Computed values

With r²SCAN, we obtain for PrPdSn [Pnma] a rigidity modulus of 36 GPa and a Young's modulus of 95.5 GPa.